Simulation summary

C6H3Cl2OTl in P21/c, V_H, defect on 4e at 0.14, 0.68, 0.57, at the chemical potentials of the phases the host would decompose to | r2SCAN+rVV10 with HSE06 band edges | formation energy (EF = Eg/2): 1.67 eV
LiBiTe2 in R-3m, temperature: 300, bands: hse06, carriers: holes, doping: 19 | AMSET without the carriers' screening of phonons (r2SCAN's bands fitted to HSE06's, with spin-orbit coupling) | μp at 300 K from AMSET: 19 cm² V⁻¹ s⁻¹ | AMSET-calculated p-type mobility at 300 K along the axis with the second-highest mobility: 19 cm² V⁻¹ s⁻¹ | relative contribution of polar optical phonons to hole scattering in the pure crystal at 300 K: 98 % | hole POP scattering rate at 300 K (undoped crystal): 118.2 per ps | μp from AMSET at 300 K and 10¹⁹ holes/cm³: 17 cm² V⁻¹ s⁻¹ | AMSET electrical conductivity at 300 K for a hole concentration of 10¹⁹ cm⁻³: 28 S/cm
Sr2AgF6 in P-1 | r2SCAN | EFG Vzz (Ag): -15.6 ×10²¹ V/m² | asymmetry parameter of the electric field gradient at Ag: 0.39 | EFG Vzz (Sr): 3.33 ×10²¹ V/m² | asymmetry parameter of the electric field gradient at Sr: 0.40 | absolute value of the nuclear quadrupole coupling constant of strontium: 24.5 MHz | highest-frequency Sr NQR line: 4.04 MHz
Mn2Fe in I4/mmm | r2SCAN | fractional change in magnetic moment per fractional change in volume: 0.61 | inverse volume compressibility: 95.7 GPa
C20H16F8I4O4 in P-1 | r2SCAN+rVV10 | average Bader volume per C atom: 8.1 Å³ | average Bader volume per H atom: 6.7 Å³ | average Bader volume per O atom: 12.7 Å³ | average Bader volume per I atom: 43.4 Å³ | average Bader volume per F atom: 16.0 Å³
YSc2MgPt2 in P-3m1 | r2SCAN | unscreened Drude plasma frequency ħω_p: 3.39 eV | minimum unscreened plasma energy over polarizations: 3.09 eV | lowest plasmon energy: 12.28 eV | plasmonic quality factor −ε1/ε2 at 633 nm: 0.29 | absorptance averaged over the solar spectrum in the opaque limit: 44 % | luminous transmittance of a 10 nm thick film: 36 %
LaY7O12 in C2/c, Y vacancy, site 4e at 0 0.72 0.25, in the growth that favours it most | r2SCAN with HSE06 band edges (remark: further charges may be stable) | E_f(q = -3, EF = E_VBM): 10.61 eV
V5W2Mo4 in C2/m | r2SCAN | width of the hyperbolic region: 0.00 eV | avg. Im ε_inter for λ from 800 to 2500 nm: 43